Simulation summary

| formula | symmetry | system | method | volume change [%] |
|---|---|---|---|---|
| CrRh4CuGa2 | P4/mmm, tetragonal | at p = 10 GPa | r2SCAN | -4.136 |